First-principles data

| Compound | Space group | Theory | Result |
|---|---|---|---|
| ZrMn₂Ge₂ | I4/mmm | r2SCAN | ρλ along the worst axis 16.3 ×10⁻¹⁶ Ω m²; degree of spin polarization of the current 26 % |
| Fe3SnGe | R-3m | r2SCAN | ρλ along the worst axis 18.5 ×10⁻¹⁶ Ω m²; degree of spin polarization of the current 63 % |
| ScAg₇Zn₅ | Imm2 | r2SCAN | ρλ along the worst axis 15.3 ×10⁻¹⁶ Ω m² |
| NaLi₃MnN₃ | R-3 | r2SCAN | ρλ along the worst axis 121 ×10⁻¹⁶ Ω m²; degree of spin polarization of the current 100 % |
| Sc₅PTe₄ | R-3m | r2SCAN | ρλ along the worst axis 33.0 ×10⁻¹⁶ Ω m² |
| NaBaAs₂ | Pnma | r2SCAN+rVV10 | ρλ along the worst axis 290 ×10⁻¹⁶ Ω m² |
| AuBi | P6₃/mmc | r2SCAN+rVV10 | ρλ along the worst axis 10.1 ×10⁻¹⁶ Ω m² |
| MgZrPt4Zn2 | P4/mmm | r2SCAN | ρλ along the worst axis 45.4 ×10⁻¹⁶ Ω m² |
| Zr4FeAl | P4/mcc | r2SCAN | ρλ along the worst axis 33.8 ×10⁻¹⁶ Ω m² |
| Ba₅Pt₂Au₂ | Cmce | r2SCAN | ρλ along the worst axis 74.7 ×10⁻¹⁶ Ω m² |
| Pd₆Ag₅As | Immm | r2SCAN | ρλ along the worst axis 21.7 ×10⁻¹⁶ Ω m² |
| ZrV₂Ga₄ | I4/mmm | r2SCAN | ρλ along the worst axis 117 ×10⁻¹⁶ Ω m² |
| Y₃Ni₂Si₃ | Cmcm | r2SCAN | ρλ along the worst axis 45.8 ×10⁻¹⁶ Ω m² |
| Hf₆RuIn₂ | P-62m | r2SCAN | ρλ along the worst axis 28.6 ×10⁻¹⁶ Ω m² |
| Zr₂TaZn | Pmmm | r2SCAN | ρλ along the worst axis 18.7 ×10⁻¹⁶ Ω m² |
| Ag₆Al | R-3 | r2SCAN | ρλ along the worst axis 11.0 ×10⁻¹⁶ Ω m² |
| Ta₄NbMo₅ | P4/mmm | r2SCAN | ρλ along the worst axis 8.00 ×10⁻¹⁶ Ω m² |
| RhIr₂Ga₄ | I4/mmm | r2SCAN | ρλ along the worst axis 17.8 ×10⁻¹⁶ Ω m² |
| Sr₂PdSi₂ | C2/m | r2SCAN | ρλ along the worst axis 105 ×10⁻¹⁶ Ω m² |
| YIrSn | P-62m | r2SCAN | ρλ along the worst axis 25.2 ×10⁻¹⁶ Ω m² |
| Ti4FeSi | P4/mcc | r2SCAN | ρλ along the worst axis 46.8 ×10⁻¹⁶ Ω m² |
| BaAu₂SbSe₄ | I222 | r2SCAN+rVV10 | ρλ along the worst axis 191 ×10⁻¹⁶ Ω m²; degree of spin polarization of the current -14 % |
| YCo₂Ge₂ | P4/nmm | r2SCAN | ρλ along the worst axis 46.4 ×10⁻¹⁶ Ω m² |
| LaPdZn₂ | Cmcm | r2SCAN | ρλ along the worst axis 24.7 ×10⁻¹⁶ Ω m² |
| Ta₂Nb₃C₄ | C2/m | r2SCAN | ρλ along the worst axis 23.0 ×10⁻¹⁶ Ω m² |
| ZrMnZn₁₁ | C2/m | r2SCAN | ρλ along the worst axis 41.2 ×10⁻¹⁶ Ω m² |
| UPd₅Al₂ | I4/mmm | r2SCAN | ρλ along the worst axis 38.4 ×10⁻¹⁶ Ω m²; degree of spin polarization of the current -36 % |
| WRh2Zn2 | Cmmm | r2SCAN | ρλ along the worst axis 13.7 ×10⁻¹⁶ Ω m² |
| Mg₂NiAu | P4/mmm | r2SCAN | ρλ along the worst axis 11.8 ×10⁻¹⁶ Ω m² |
| CaMnCoSi₂ | I-4m2 | r2SCAN | ρλ along the worst axis 22.4 ×10⁻¹⁶ Ω m²; degree of spin polarization of the current 48 % |
| AuGeTe₂ | Pmm2 | r2SCAN+rVV10 | ρλ along the worst axis 15.7 ×10⁻¹⁶ Ω m² |
| Mg2Rh5SnP2 | P4/mbm | r2SCAN | ρλ along the worst axis 39.4 ×10⁻¹⁶ Ω m² |